Computed values

Ti₃VCrN₅ (space group R3m), -1% isotropic strain within the (0001) plane / MGGAC / electronic DOS in a window of about ±0.2 eV centered on the Fermi energy 0.419 states/eV per atom / near-EF spin polarization 1.30 % / maximum atom-resolved spin moment 2.493 μ_B
TiNb2 (space group Fd-3m), on the lattice of TiW2 / vdW-DF3-opt1 / electronic DOS in a window of about ±0.2 eV centered on the Fermi energy 1.886 states/eV per atom